First-principles data

With r²SCAN+rVV10 and HSE06, we obtain for the copper tantalum fluoride CuTa2F12 (space group P-1) a highest longitudinal-optic (LO) polar mode frequency of 746 cm^-1. With DD-RSH-CAM, we obtain for a missing N atom in Hf2N2O (space group P1) (at (0.98, 0.2, 0.92), Wyckoff 1a) (remark: further charges may be stable) a trap level Et − Ev (2+/3+) of 1.55 eV, a trap depth Ec − Et (2+/3+) of 2.00 eV, a trap level Et − Ev (+/2+) of 2.14 eV and a trap depth Ec − Et (+/2+) of 1.41 eV. With r2SCAN, we obtain for a (101) slab of Pt3Ga intermetallic (space group I4/mcm) (6.7 Å slab) a surface formation energy of 1.64 J/m². Calculations on the cesium sodium mercury selenide CsNaHgSe (space group P4/nmm) with HSE06 yield a theoretical min. direct gap of 0.88 eV, a theoretical fundamental gap including spin–orbit effects of 0.19 eV and a theoretical minimum direct band gap with spin-orbit coupling of 0.76 eV. Calculations on the nickel silicide Ni19Si12 (space group C2) with r2SCAN yield a formation enthalpy of -0.48 eV per atom. Calculations on the barium neptunium americium oxide Ba2NpAmO6 (space group Fm-3m) with r2SCAN yield a ΔE to next VB (same spin) of 0.21 eV. With MACE-MPA-0 (machine-learned potential), we obtain for In4Bi intermetallic (space group P-3m1) (-0.8% [1-100] uniaxial strain) a softest optical mode frequency at q = 0 (negative if unstable) of 11.68 cm^-1. With r²SCAN+rVV10, we obtain for GeTe5Tl2 (space group P4/mbm) a shear elastic modulus of 12.5 GPa, a Young's modulus of 32.4 GPa, a Poisson ratio (ν) of 0.30, a mass density of 7.19 g cm⁻³, a bulk modulus under hydrostatic loading of 26.0 GPa and an A^U of 0.64. Experiment gives GeTe5Tl2 (P4/mbm) a density of 7.34 g/cm³ (tetragonal, X-ray density). With PBEsol, we obtain for a neutral missing Ta atom (11-fold site) in a sheet of tantalum telluride Ta2Te3 (30-site supercell) an electronic density of states near the Fermi level (within about 0.4 eV) of 0.420 states/eV per atom. With r2SCAN, we obtain for Ag6ZnSn intermetallic (space group Amm2) a V/N of 17.7 A^3/atom. Calculations on the indium tungsten oxide In2WO4 (space group P-3m1) with r²SCAN+U (remark: has imaginary modes; without LO-TO splitting) yield a maximum zone-center phonon frequency (no LO-TO splitting) of 937 cm^-1. With Boltzmann equation in r²SCAN, we obtain for Al3B4O12Pr (space group R32) a r2SCAN BTE coherent share of κ_lat at room temperature of 5.31 %, a ratio of maximum to minimum directional lattice thermal conductivity at room temperature from the Boltzmann transport equation with the r2SCAN functional of 1.06, a minimum over directions of the lattice thermal conductivity κl at room temperature from r2SCAN Boltzmann transport of 10.12 W/m·K, an average frequency-normalised phonon linewidth at room temperature (Boltzmann transport, r2SCAN) of 1.03 % and a mean phonon thermal conductivity at room temperature calculated with the r2SCAN functional of 10.5 W/m·K.